Calculated properties

1. Pd4In3Sn3 (Pm): DFT (PBEsol) unit cell volume 402.9 Å³, number of formula units Z 2
2. low-temperature monoclinic BaBiO3 (P21/c): r2SCAN+U conventional cell volume (20 atoms) 331.4 Å³, volume per atom 16.57 Å³
3. YCoGe2 (Cmcm): DFT (PBEsol) cell volume V 274.6 Å³, number of atoms in the cell 16
4. Pt: r2SCAN meta-GGA unit cell volume 61.15 Å³, number of atoms in the cell 4
5. Bi2AuO4I (C2/m): optB86b-vdW unit cell volume 301.4 Å³, number of formula units Z 2
6. KSbP2Se6 (P21): r2SCAN+rVV10 conventional cell volume 539.2 Å³, number of formula units Z 2
7. La2Sn3SiSb2 (Fmmm): DFT (PBEsol) cell volume 817.1 Å³, number of formula units Z 4, volume per atom 25.53 Å³
8. Hf2Te2SeS7 (P1): rVV10 cell volume V 294.7 Å³, number of atoms in the cell 12
9. La3Pd3Sb4 (I-43d): r2SCAN+rVV10 unit-cell volume (Z = 4) 999.6 Å³, volume per atom 24.99 Å³
10. NbN (P63mc): r2SCAN meta-GGA conventional cell volume (Z = 2) 52.52 Å³
11. Zr2Co12As7 (P-6): DFT (PBE) volume of the conventional unit cell 274.3 Å³, number of atoms in the cell 21
12. beta-HgS: r2SCAN meta-GGA volume of the conventional unit cell (8 atoms) 208.4 Å³
13. Ge2As2O7 (P-1): HSE06 hybrid DFT volume of the unit cell 799.0 Å³, number of atoms in the cell 44
14. orthorhombic YMnO3: r2SCAN meta-GGA unit-cell volume 225.6 Å³, number of atoms in the cell 20
15. CsO4Br (I41/amd): SevenNet-0+D3(BJ) (machine-learned potential) unit cell volume (24 atoms) 495.9 Å³
16. YScAl2O6 (R32): DFT (PBE) volume of the unit cell (hexagonal axes) 301.4 Å³, number of atoms in the cell 30